Pa4U (space group C2/m, no. 12) was studied in r²SCAN, where its net moment equals 0.00 μB/atom.
Within r²SCAN, rock-salt SnSe (space group Fm-3m) is found to have a net moment of 0.00 μB/atom.
Within r²SCAN, Pr2Ru2I (space group P63/mmc) (remark: 4f moments left out; the magnetic order is undecided) is found to have a net moment of 0.25 μB/atom.
CaMg2In2N4 (space group P-3m1, no. 164) was studied in r²SCAN, where its net moment equals 0.00 μB/atom.
L10 MnPd was studied in r²SCAN, where its net moment equals 0.00 μB/atom.
Li2ZnSi (space group P6_3/mmc, no. 194) was studied in r²SCAN, where its net moment equals 0.00 μB/atom.
La3SbSe3 (space group C2, no. 5) was studied in r2SCAN+rVV10, where its net moment equals 0.00 μB/atom.
Within r2SCAN+U, CuCrCl4F (space group C2/c) is found to have a net moment of 0.00 μB/atom.
AlBN2 (space group Pna2_1, no. 33) was studied in r²SCAN, where its net moment equals 0.00 μB/atom.
half-Heusler LuAuPb was studied in r2SCAN+rVV10, where its net moment equals 0.00 μB/atom.
CdS (space group Pm-3n, no. 223) was studied in r²SCAN, where its net moment equals 0.00 μB/atom.
Within r²SCAN, HfZrCu (space group Ima2, no. 46) is found to have a net moment of 0.00 μB/atom.
Lu2Y2Ge3 (space group I213) was studied in r²SCAN, where its net moment equals 0.00 μB/atom.
Within r²SCAN, Y2Pt3Al (space group R-3m, no. 166) is found to have a net moment of 0.00 μB/atom.
Cs2I5Br (space group Cm) was studied in r2SCAN+rVV10, where its net moment equals 0.00 μB/atom.
ilmenite-type NaMgCl3 was studied in GGA-PBE, where its net moment equals 0.00 μB/atom.
Within GGA-PBEsol, MgFe2B2 (space group I4/mmm, no. 139) is found to have a net moment of 0.00 μB/atom.
BaLa2Cu2O6 (space group I4/mmm, no. 139) was studied in r²SCAN, where its net moment equals 0.00 μB/atom.
Within r²SCAN, GdIrGe (space group Pnma, no. 62) is found to have a net moment of 0.00 μB/atom.
Within vdW-DF-cx, Li2TeCl6 (space group P-31m, no. 162) is found to have a net moment of 0.00 μB/atom.
CdHTeF (space group P6cc, no. 184) was studied in r²SCAN, where its net moment equals 0.00 μB/atom.
GaTe (space group P63/mmc) was studied in r²SCAN, where its net moment equals 0.00 μB/atom.
Na2NiScO4 (space group P-1) was studied in r2SCAN+U, where its net moment equals 0.00 μB/atom.
cubic RbGeI3 was studied in r2SCAN+rVV10, where its net moment equals 0.00 μB/atom.
Within GGA-PBEsol, ScMoB3 (space group Cmcm, no. 63) is found to have a net moment of 0.00 μB/atom.
Within r²SCAN, Au3Cd (space group Pm-3m, no. 221) is found to have a net moment of 0.00 μB/atom.
RbCuTe (space group Pmma) was studied in r2SCAN+rVV10, where its net moment equals 0.00 μB/atom.
Within r²SCAN, YTa3Os2 (space group P4/mmm, no. 123) is found to have a net moment of 0.00 μB/atom.
Within GGA-PBE, WMn3B4 (space group Cm, no. 8) is found to have a net moment of 0.00 μB/atom.
Within r2SCAN+rVV10, WRuSn (space group F-43m, no. 216) is found to have a net moment of 0.00 μB/atom.
BeMoO4 (space group P3121) was studied in r²SCAN, where its net moment equals 0.00 μB/atom.
SrNbO3 (space group Im-3) was studied in r²SCAN, where its net moment equals 0.00 μB/atom.